r2SCAN meta-GGA run on ordered MgS₀.₆Se₀.₄ (I4̄m2) finished: cell volume V (20 atoms) = 481.4 Å³, volume per atom = 24.07 Å³
SCAN run on ilmenite-type MgGeO₃ (R3̄) finished: cell volume V (hexagonal axes) = 289.7 Å³, number of atoms in the cell = 30, volume per atom = 9.656 Å³
SevenNet-l3i5 (machine-learned potential) run on W (Pm3̄n) finished: cell volume V = 131.7 Å³, number of atoms in the cell = 8, volume per atom = 16.46 Å³
DFT (PBE) run on CuLuNCl (P3m1) finished: cell volume V = 71.27 Å³, number of formula units Z = 1, volume per atom = 17.82 Å³
HSE06 hybrid DFT run on Ga₂Co₂Ca (I4/mmm) finished: cell volume V = 165.7 Å³, number of formula units Z = 2
HSE06 hybrid DFT run on Cs₂S₃ (Cmc2₁) finished: cell volume V = 723.6 Å³, number of formula units Z = 4
r2SCAN+rVV10 run on KSc2Zr2C3Cl2 (R-3m) finished: cell volume V (hexagonal axes, 30 atoms) = 483.6 Å³
r2SCAN+rVV10 run on AlAg₂BSe₄ (I4̄) finished: cell volume V = 344.8 Å³, number of formula units Z = 2